First-principles data

Ge(TeO3)2 (P21/c), C on O's site, site 4e at 0.29 0.15 0.99, in the growth that favours it most
functional: r2SCAN with HSE06 band edges
defect formation energy at the valence band maximum (q = +1): 3.36 eV
defect formation energy at the valence band maximum (q = -1): 9.08 eV
defect formation energy at the valence band maximum (q = -2): 12.33 eV